Calculated properties

C₆H₁₈N₄O₄ (P2₁/c) was studied in r2SCAN+rVV10, where its electron m* at 2° relative to the a axis equals 1.1 m_0, its conduction-band effective mass along b equals 1.8 m_0 and its electron effective mass in a direction tilted 2 degrees from the perpendicular to the ab plane equals 2.6 m_0.
Rh2O3(II)-type aluminum oxide was studied in r2SCAN, where its conduction-band effective mass along c equals 0.38 m_0, its conduction-band effective mass along b equals 0.39 m_0 and its effective mass of electrons along the crystallographic a axis equals 0.39 m_0.
Bi2(SeO3)3 (P21/c) was studied in r2SCAN, where its conduction-band effective mass along b equals 0.84 m_0, its effective electron mass along a* equals 2.7 m_0 and its conduction-band effective mass along c equals 6.7 m_0.
Na₂TbScSe₄ (P2/m) was studied in r2SCAN, where its conduction-band effective mass along b equals 0.56 m_0, its electron m* at 4° relative to the a axis equals 0.69 m_0 and its electron effective mass in a direction tilted 4 degrees from the perpendicular to the ab plane equals 1.2 m_0.
Rb₃SiS₃ (C2/m) was studied in r2SCAN+rVV10, where its conduction-band effective mass along b equals 0.41 m_0, its electron effective mass along an axis tilted 8 degrees from [101̄] equals 0.47 m_0 and its electron effective mass along an axis tilted 13 degrees from [101] equals 4.0 m_0.
TlAg₂AlF₆ (R3̄) was studied in r2SCAN, where its electron effective mass in the ab plane equals 0.80 m_0 and its conduction-band effective mass along c equals 0.63 m_0.
InTeS (P2₁/c) was studied in r2SCAN+rVV10, where its m_n* at 43° to the bc-plane normal equals 0.22 m_0, its electron effective mass at 43° from the c axis equals 0.24 m_0 and its conduction-band effective mass along b equals 0.74 m_0.
Within r2SCAN+rVV10, SrPr₂Se₄ (I4̄2d) is found to have an electron effective mass in the ab plane of 0.74 m_0 and a conduction-band effective mass along c of 0.44 m_0.
RbLuMnSe₃ (Cmcm) was studied in r2SCAN+rVV10, where its conduction-band effective mass along c equals 1.6 m_0, its effective mass of electrons along the crystallographic a axis equals 2.4 m_0 and its conduction-band effective mass along b equals 20 m_0.
C₁₃H₆CrO₅ (P1̄) was studied in r2SCAN+rVV10, where its electron effective mass in a direction tilted 10 degrees from the perpendicular to the ab plane equals 2.5 m_0, its electron m* at 15° relative to the a axis equals 9.5 m_0 and its electron effective mass at 8° from the b axis equals 32 m_0.
C₁₂H₁₂BrIO₂ (P1̄) was studied in r2SCAN+rVV10, where its electron effective mass along an axis tilted 12 degrees from [11̄1̄] equals 5.4 m_0, its m_n* at 13° to the bc-plane normal equals 12 m_0 and its electron effective mass along an axis tilted 15 degrees from [011̄] equals 30 m_0.
In₅P₃S₃ (Pmm2) was studied in r2SCAN+rVV10, where its effective mass of electrons along the crystallographic a axis equals 0.15 m_0, its conduction-band effective mass along c equals 0.16 m_0 and its conduction-band effective mass along b equals 0.17 m_0.
yttrium zirconate (C2/m) was studied in r2SCAN, where its electron effective mass in a direction tilted 13 degrees from the perpendicular to the ab plane equals 0.48 m_0, its conduction-band effective mass along b equals 0.54 m_0 and its electron m* at 13° relative to the a axis equals 0.56 m_0.
Within r2SCAN+rVV10, KLu₅Se₈ (C2/m) is found to have a conduction-band effective mass along b of 0.22 m_0, an electron effective mass in a direction tilted 29 degrees from the perpendicular to the ab plane of 0.97 m_0 and an electron effective mass along an axis tilted 7 degrees from [101̄] of 1.6 m_0.
NiAu₂F₈ (P2₁/c) was studied in r2SCAN+U, where its m_n* at 31° to the bc-plane normal equals 1.1 m_0 and its electron effective mass at 31° from the c axis equals 2.2 m_0.
Within r2SCAN, SrZnAsH (P4/nmm) is found to have an electron effective mass in the ab plane of 0.17 m_0 and a conduction-band effective mass along c of 0.90 m_0.
Within r2SCAN+rVV10, Cu₂BeSiTe₄ (I4̄2m) is found to have an electron effective mass in the ab plane of 0.24 m_0 and a conduction-band effective mass along c of 0.43 m_0.
NiPdGaF₆ (C2/c) was studied in r2SCAN+U, where its electron effective mass along an axis tilted 20 degrees from [101] equals 2.3 m_0.
AgAu₂F₁₂ (P1̄) was studied in r2SCAN+rVV10, where its conduction-band effective mass along b equals 25 m_0.
Within r2SCAN+rVV10, ordered Cs₁.₅Rb₀.₅AuP (Pm) is found to have a conduction-band effective mass along b of 0.33 m_0, a m_n* at 19° to the bc-plane normal of 0.37 m_0 and an electron effective mass at 19° from the c axis of 0.53 m_0.
magnesium hydrogen sulfate (P2₁/c) was studied in r2SCAN, where its conduction-band effective mass along b equals 0.52 m_0, its electron effective mass at 13° from the c axis equals 0.55 m_0 and its m_n* at 13° to the bc-plane normal equals 0.58 m_0.
Within r2SCAN+U, Mg2CoTa2O8 (C2/c) is found to have an electron effective mass in a direction tilted 14 degrees from the perpendicular to the ab plane of 5.7 m_0, an electron m* at 14° relative to the a axis of 10 m_0 and a conduction-band effective mass along b of 15 m_0.
AgScTe₂ (P2/m) was studied in r2SCAN+rVV10, where its electron effective mass along an axis tilted 10 degrees from [101] equals 0.38 m_0, its electron effective mass along an axis tilted 11 degrees from [101̄] equals 0.76 m_0 and its conduction-band effective mass along b equals 0.95 m_0.
K3HCl2 (Immm) was studied in r2SCAN+rVV10, where its effective mass of electrons along the crystallographic a axis equals 0.88 m_0, its conduction-band effective mass along b equals 1.2 m_0 and its conduction-band effective mass along c equals 2.0 m_0.
NiSnO3 (R-3) was studied in r2SCAN+U, where its electron effective mass in the ab plane equals 0.28 m_0 and its conduction-band effective mass along c equals 0.29 m_0.
Within r2SCAN, GdDyCu₂O₄ (P3̄m1) is found to have an electron effective mass in the ab plane of 0.86 m_0 and a conduction-band effective mass along c of 1.1 m_0.
Within r2SCAN+rVV10, Tl₃DyBi₂Se₆ (C2/m) is found to have an electron effective mass along an axis tilted 12 degrees from [101̄] of 0.16 m_0, a conduction-band effective mass along b of 0.32 m_0 and an electron effective mass along an axis tilted 17 degrees from [101] of 0.41 m_0.
Within r2SCAN, SmDy₃S₆ (P2₁/m) is found to have a conduction-band effective mass along b of 0.42 m_0, an electron effective mass in a direction tilted 3 degrees from the perpendicular to the ab plane of 0.93 m_0 and an electron m* at 3° relative to the a axis of 1.8 m_0.
C₁₅H₁₄Cl₂FNO₃ (P1̄) was studied in r2SCAN+rVV10, where its electron effective mass along an axis tilted 5 degrees from [110] equals 7.0 m_0 and its electron effective mass along an axis tilted 4 degrees from [11̄1̄] equals 47 m_0.
Within r2SCAN+rVV10, K₄AuBr₃ (Cmmm) is found to have a conduction-band effective mass along c of 0.32 m_0, a conduction-band effective mass along b of 1.0 m_0 and an effective mass of electrons along the crystallographic a axis of 2.4 m_0.
Tl5ICl4 (C2/m) was studied in r2SCAN+rVV10, where its electron m* at 9° relative to the a axis equals 0.34 m_0, its conduction-band effective mass along b equals 0.35 m_0 and its electron effective mass in a direction tilted 9 degrees from the perpendicular to the ab plane equals 0.36 m_0.
Sr4N2HBr (R-3m) was studied in r2SCAN, where its electron effective mass in the ab plane equals 0.75 m_0 and its conduction-band effective mass along c equals 1.2 m_0.